When Tl$_{3}$MnFeSe$_{4}$ [#1] is calculated with DFT-r2SCAN, the formation energy is -0.56 eV per atom.

We ran DFT-r2SCAN on La$_{2}$Ru$_{3}$Ge$_{5}$ [#72] and found that its formation energy is -0.68 eV per atom.

We ran DFT (LDA) on ordered NbAs$_{0.5}$P$_{1.5}$ [#8] (remark: doubtful: it includes the strain energy of another functional's geometry) and found that its formation energy is -0.75 eV per atom.

We ran DFT-r2SCAN on BaGaSiH [#194] and found that its formation energy is -0.51 eV per atom.

When Pt$_{2}$B [#194] is calculated with r2SCAN+rVV10, the formation energy is -0.19 eV per atom.

We ran DFT-r2SCAN on ZnIn$_{2}$SeS$_{3}$ [#11] and found that its formation energy is -0.81 eV per atom.

When lithium fluoroborate [#1] is calculated with PBE0, the formation energy is -3.12 eV per atom. Experiment gives LiBF4 (P3121) a formation enthalpy of -1876 kJ/mol (298 K).

When LiSb2As [P4/mmm] is calculated with r2SCAN+rVV10, the formation energy is -0.06 eV per atom.